Simulation summary

rocksalt TiC, point defect Re_Ti, 1 in every 16 substituted | LDA | density of states within about 0.4 eV of the Fermi level: 0.274 states/eV per atom